We ran r²SCAN+rVV10 on monoclinic C₁₄H₁₄CdN₄S₂ [P2₁/c, no. 14] and found that its Bader volume averaged over Cd sites is 15.3 Å³, its Bader volume averaged over C sites is 11.4 Å³, its Bader volume averaged over N sites is 16.7 Å³, its Bader volume averaged over H sites is 6.2 Å³ and its Bader volume averaged over S sites is 29.9 Å³.
We ran r²SCAN on TaNiRuPt [Pmmm] and found that its Bader volume averaged over Ta sites is 12.1 Å³, its Bader volume averaged over Ni sites is 11.2 Å³, its Bader volume averaged over Ru sites is 15.2 Å³ and its Bader volume averaged over Pt sites is 17.8 Å³.
When orthorhombic BaCu₂Zn₅ [Immm, no. 71] is calculated with r²SCAN, the Bader volume averaged over Ba sites is 26.1 Å³, the Bader volume averaged over Cu sites is 16.4 Å³ and the Bader volume averaged over Zn sites is 17.7 Å³.
When tetragonal Ga₉MgY₂ [P4/mmm, no. 123] is calculated with r²SCAN, the Bader volume averaged over Y sites is 15.3 Å³, the Bader volume averaged over Mg sites is 6.0 Å³ and the Bader volume averaged over Ga sites is 20.9 Å³.
We ran r²SCAN on AlB2-type CrB2 [P6/mmm] and found that its Bader volume averaged over Cr sites is 8.3 Å³ and its Bader volume averaged over B sites is 7.6 Å³.
We ran r²SCAN on monoclinic La₆Rh₃Zn [P2₁/m, no. 11] and found that its Bader volume averaged over La sites is 27.5 Å³, its Bader volume averaged over Rh sites is 32.9 Å³ and its Bader volume averaged over Zn sites is 34.6 Å³.
When Eu4OBr6 [P63mc] is calculated with r²SCAN+rVV10, the Bader volume averaged over Eu sites is 20.2 Å³, the Bader volume averaged over O sites is 15.0 Å³ and the Bader volume averaged over Br sites is 34.6 Å³.
We ran r²SCAN+rVV10 on rhombohedral PaPu₃S₈Tl₃ [R-3m, no. 166] and found that its Bader volume averaged over Tl sites is 31.5 Å³, its Bader volume averaged over Pa sites is 19.8 Å³, its Bader volume averaged over Pu sites is 20.8 Å³ and its Bader volume averaged over S sites is 30.3 Å³.
We ran r²SCAN on tetragonal GaRh₂Y₃ [P4/mmm, no. 123] and found that its Bader volume averaged over Y sites is 15.3 Å³, its Bader volume averaged over Rh sites is 26.4 Å³ and its Bader volume averaged over Ga sites is 26.6 Å³.
When rhombohedral ordered SrTe₀.₅S₀.₅ [R-3m, no. 166] is calculated with r²SCAN+rVV10, the Bader volume averaged over Sr sites is 19.8 Å³, the Bader volume averaged over Te sites is 49.6 Å³ and the Bader volume averaged over S sites is 38.2 Å³.
When rhombohedral O₁₂TeTl₆ [R-3, no. 148] is calculated with r²SCAN, the Bader volume averaged over Tl sites is 15.8 Å³, the Bader volume averaged over Te sites is 8.8 Å³ and the Bader volume averaged over O sites is 13.0 Å³.
When triclinic C₁₃H₁₁NSSe [P-1, no. 2] is calculated with r²SCAN+rVV10, the Bader volume averaged over C sites is 11.1 Å³, the Bader volume averaged over H sites is 6.2 Å³, the Bader volume averaged over N sites is 15.4 Å³, the Bader volume averaged over Se sites is 28.9 Å³ and the Bader volume averaged over S sites is 24.6 Å³.